With PBEsol, we obtain for monoclinic Al1 Ga2 N4 Sc1 in P2/m a mean distance from the Ga site to its 6 nearest neighbours of 2.125 Å.